Simulation summary

Zn2NiY8 (#12) by r2SCAN meta-GGA → distance to the convex hull 61 meV per atom, cohesive energy (E_coh) 3.85 eV/atom, DOS(EF) 0.49 per eV per atom, unrenormalised electronic heat capacity coefficient 12.6 mJ/(mol K²), D_calc 5.11 g/cm³
Au2Pd (#166) by r2SCAN meta-GGA → distance to the convex hull 48 meV per atom, cohesive energy (E_coh) 3.70 eV/atom, DOS(EF) 0.42 per eV per atom, unrenormalised electronic heat capacity coefficient 2.94 mJ/(mol K²), D_calc 16.63 g/cm³, formation enthalpy with spin-orbit coupling -0.062 eV/atom
Al5PdCa (#123) by r2SCAN meta-GGA → distance to the convex hull 93 meV per atom, cohesive energy (E_coh) 3.85 eV/atom, DOS(EF) 0.26 per eV per atom, unrenormalised electronic heat capacity coefficient 4.34 mJ/(mol K²), D_calc 3.64 g/cm³
GaCo4Y4 (#12) by r2SCAN meta-GGA → distance to the convex hull 56 meV per atom, cohesive energy (E_coh) 4.47 eV/atom, DOS(EF) 0.60 per eV per atom, unrenormalised electronic heat capacity coefficient 12.78 mJ/(mol K²), D_calc 6.21 g/cm³
Sn3Ti10Sb3 (#189) by r2SCAN meta-GGA → distance to the convex hull 18 meV per atom, cohesive energy (E_coh) 4.49 eV/atom, DOS(EF) 0.53 per eV per atom, unrenormalised electronic heat capacity coefficient 19.8 mJ/(mol K²), D_calc 6.59 g/cm³, formation enthalpy with spin-orbit coupling -0.472 eV/atom
NbV8Mo3 (P3m1) by r2SCAN meta-GGA → distance to the convex hull 87 meV per atom, cohesive energy (E_coh) 5.06 eV/atom, DOS(EF) 0.60 per eV per atom, unrenormalised electronic heat capacity coefficient 17.0 mJ/(mol K²), D_calc 7.58 g/cm³
ScFr2Te3 (#63) by r²SCAN+rVV10 → distance to the convex hull 35 meV per atom, DOS(EF) 0.09 per eV per atom, unrenormalised electronic heat capacity coefficient 1.32 mJ/(mol K²), D_calc 5.45 g/cm³, formation enthalpy with spin-orbit coupling -1.269 eV/atom
GaCuPt3 (#15) by r2SCAN meta-GGA → distance to the convex hull 49 meV per atom, cohesive energy (E_coh) 5.15 eV/atom, DOS(EF) 0.42 per eV per atom, unrenormalised electronic heat capacity coefficient 4.90 mJ/(mol K²), D_calc 16.7 g/cm³, formation enthalpy with spin-orbit coupling -0.365 eV/atom
PaCe2O6 (#71) by r2SCAN meta-GGA → distance to the convex hull 0.0 meV per atom, cohesive energy (E_coh) 7.40 eV/atom, DOS(EF) 0.52 per eV per atom, unrenormalised electronic heat capacity coefficient 11.07 mJ/(mol K²), D_calc 8.23 g/cm³, formation enthalpy with spin-orbit coupling -3.925 eV/atom
GaZnPdSc (#216) by r2SCAN meta-GGA → distance to the convex hull 79 meV per atom, cohesive energy (E_coh) 3.74 eV/atom, DOS(EF) 0.31 per eV per atom, unrenormalised electronic heat capacity coefficient 2.88 mJ/(mol K²), D_calc 7.57 g/cm³
Cu2Pd9Sc (#123) by r2SCAN meta-GGA → distance to the convex hull 25 meV per atom, cohesive energy (E_coh) 4.39 eV/atom, DOS(EF) 0.85 per eV per atom, unrenormalised electronic heat capacity coefficient 24.0 mJ/(mol K²), D_calc 10.65 g/cm³
ScNbAl2 (P4/mmm) by r2SCAN meta-GGA → distance to the convex hull 107 meV per atom, cohesive energy (E_coh) 4.75 eV/atom, DOS(EF) 0.72 per eV per atom, unrenormalised electronic heat capacity coefficient 6.80 mJ/(mol K²), D_calc 4.50 g/cm³